First-principles data

We ran MS2 on IrNbZn (P6̄2m, hexagonal) and found that its unit cell volume is 134.9 Å³, its number of atoms in the cell is 9 and its volume per atom is 14.99 Å³.

We ran SevenNet-0 (machine-learned potential) on NbP (P-6m2) and found that its volume of the conventional unit cell (2 atoms) is 32.48 Å³.

We ran r²SCAN on In₆SrY (P4/mmm, tetragonal) and found that its volume of the conventional unit cell is 209.2 Å³, its number of formula units Z is 1 and its volume per atom is 26.15 Å³.

When Br₄CdPb (P2/c, monoclinic) is calculated with r2SCAN+rVV10, the cell volume V is 368.0 Å³, the number of formula units Z is 2 and the volume per atom is 30.67 Å³.

We ran PET-OMat-S (machine-learned potential) on As₂NiY₂ (P6₃/mmc, hexagonal) and found that its unit cell volume is 207.8 Å³, its number of atoms in the cell is 10 and its volume per atom is 20.78 Å³.

We ran WC on AlRh₇ (Fm3̄m, cubic) and found that its conventional cell volume is 436.9 Å³ and its number of atoms in the cell is 32.

When Cd₃MgO₄ (Pm, monoclinic) is calculated with SevenNet-l3i5+D3(BJ) (machine-learned potential), the conventional cell volume (8 atoms) is 123.5 Å³.

When Al4SbPBi2 (I-4) is calculated with r²SCAN, the volume of the conventional unit cell is 449.6 Å³, the number of atoms in the cell is 16 and the volume per atom is 28.10 Å³.